First-principles data

vdW-DF-C09 predicts that calcium dihydride (Fm3̄m) has a volume of the conventional unit cell of 155.7 Å³, a number of formula units Z of 4 and a volume per atom of 12.97 Å³.
rev-vdW-DF2 predicts that N₂S₃O₂ (C2/c) has a volume of the conventional unit cell (28 atoms) of 470.8 Å³.
r²SCAN+rVV10 gives NbPrSrBaO₆ (P1̄) a volume of the conventional unit cell (Z = 2) of 307.8 Å³ and a volume per atom of 15.39 Å³.
r²SCAN gives tetraboron carbide (Cc) a volume of the conventional unit cell (Z = 12) of 433.2 Å³.
HSE predicts that Ti2SiGe (Pm) has a volume of the conventional unit cell of 60.56 Å³ and a number of atoms in the cell of 4.
GGA-PBEsol gives FeMnGe (P6₃/mmc) a volume of the conventional unit cell (6 atoms) of 70.09 Å³.
r²SCAN gives V2Mn2C3 (Cmcm) a volume of the conventional unit cell of 266.3 Å³ and a number of formula units Z of 4.
GGA-PBEsol gives Cu₂NiPt (P4mm) a volume of the conventional unit cell of 48.36 Å³, a number of formula units Z of 1 and a volume per atom of 12.09 Å³.
GGA-PBEsol predicts that V₃NbSe₈ (C2/m) has a volume of the conventional unit cell of 459.4 Å³ and a number of atoms in the cell of 24.
r²SCAN predicts that OsRuBa₆N₆O (R3) has a volume of the conventional unit cell (hexagonal axes) of 976.7 Å³ and a number of formula units Z of 3.
r²SCAN+U predicts that AlNiO₂ (P2₁/m) has a volume of the conventional unit cell (Z = 2) of 79.12 Å³.
PET-MAD-S 1.6 (machine-learned potential) predicts that Ta₃Ge (I4̄) has a volume of the conventional unit cell of 551.9 Å³ and a number of formula units Z of 8.
EAM (force field) gives Pt₃NiCo₅ (P31m) a volume of the conventional unit cell of 110.9 Å³ and a number of atoms in the cell of 9.
GGA-PBEsol gives Nb4W2Si3Ge (Amm2) a volume of the conventional unit cell of 305.3 Å³ and a number of formula units Z of 2.
AM05 predicts that RuNiSi4 (P4/mmm) has a volume of the conventional unit cell of 82.74 Å³ and a number of atoms in the cell of 6.
BLYP gives LaPd2Ga (P63/mmc) a volume of the conventional unit cell of 177.7 Å³ and a number of atoms in the cell of 8.
rev-vdW-DF2 predicts that Nb4Te7Se (Cm) has a volume of the conventional unit cell of 630.7 Å³ and a number of atoms in the cell of 24.
HSE gives AlZnSbSe (Pmm2) a volume of the conventional unit cell (12 atoms) of 314.8 Å³.
SCAN gives rocksalt ytterbium(II) selenide (Fm3̄m) a volume of the conventional unit cell of 193.3 Å³ and a number of formula units Z of 4.
HSE gives Al2BAs3 (I-4m2) a volume of the conventional unit cell (12 atoms) of 235.0 Å³ and a volume per atom of 19.59 Å³.
r²SCAN gives PtIrMo₅Nb (Pmm2) a volume of the conventional unit cell of 125.9 Å³, a number of formula units Z of 1 and a volume per atom of 15.74 Å³.
r²SCAN predicts that ZnNiSr (P6̄m2) has a volume of the conventional unit cell of 66.72 Å³, a number of atoms in the cell of 3 and a volume per atom of 22.24 Å³.
PBEsol+D3 predicts that caesium nitrite (Amm2) has a volume of the conventional unit cell of 156.3 Å³ and a number of atoms in the cell of 8.
PET-OMAD-S (machine-learned potential) predicts that ruthenium monoaluminide (P6₃/mmc) has a volume of the conventional unit cell (Z = 2) of 55.05 Å³.